First-principles data

DFT-r2SCAN run on EuPdSn (Pnma) finished: enthalpy of formation = -0.86 eV/atom
DFT-r2SCAN run on Sn3Ge2CPb2 (R3m) finished: enthalpy of formation = 0.47 eV/atom